DFT results

r²SCAN run on LiAcSbH in No. 156 finished: calculated E_g = 1.77 eV
HSE06+D3(BJ) run on C6H14N4O4Te2 in No. 2 finished: calculated E_g = 2.62 eV
SCAN run on RhSn2 in No. 64, biaxially strained by +1% in the (010) plane finished: calculated E_g = 0.00 eV [experimental value: unstrained RhSn2 (C16, I4/mcm): band gap = 0 eV (a metal, no gap)]
r²SCAN run on Ba3WO6 in No. 2 finished: calculated E_g = 3.30 eV